DFT results

Formula & Method & Remark & Result \\
\hline
Ga₀.₁₈₇₅Al₀.₈₁₂₅As–Al₀.₁₂₅Ga₀.₈₇₅As₀.₈₁₂₅P₀.₁₈₇₅ heterointerface (substrate: GaAs(001)) & HSE06 with spin–orbit coupling & - & electron barrier from the first layer into the second layer -0.0258 eV; hole barrier from the first layer into the second layer -0.345 eV; calculated bandgap of the first layer 1.97 eV; calculated bandgap of the second layer 1.60 eV \\
Sr0.5Pb0.5Hf0.5Ti0.5O3/LaScO3 on KTaO3(001) & a dielectric-dependent hybrid with spin–orbit coupling & this method failed a lab check: barrier for electrons & electron barrier from the first layer into the second layer 1.920 eV \\